crystal & space group & case & method & anisotropic Migdal–Eliashberg critical temperature Tc (r²SCAN, SOC-corrected where applicable) [K] \\
\hline
Ti3ON & Imm2, No. 44 & spin-orbit: if heavy & anisotropic Eliashberg theory in r²SCAN & 6.7 \\
Nb5In & Cmmm, No. 65 & - & anisotropic Eliashberg theory in r²SCAN & 3.5 \\
Ti4VC5 & C2/m & - & anisotropic Eliashberg theory in r²SCAN & 0.7 \\
Na7Cd & Fm-3m & - & anisotropic Eliashberg theory in r²SCAN & 0.3 \\